We ran r2SCAN on YTaNb₂O₆ [C222₁] and found that its crystallographic density Dx is 7.19 g/cm³, its energy relative to competing phases is 39 meV per atom and its cohesive energy is 7.18 eV per atom. When Tl₂AgRhCl₆ [Fm-3m] is calculated with HSE06, the crystallographic density Dx is 5.412 g/cm³, the average nearest-neighbour interatomic distance is 2.623 Å, the a-axis length is 10.07 Å and the mean distance between the thallium site and the 12 closest atoms is 3.565 Å.